Computed values

Formula	Method	Remark	Ec − EF at the interface [eV]	EF − Ev at the interface [eV]
P-3m1 Ag2F(01-11) on P42/mnm ZnF2(100)	r²SCAN+rVV10 with HSE06 band edges	this method failed a lab check: a barrier's change between two metals on one substrate	1.44	4.72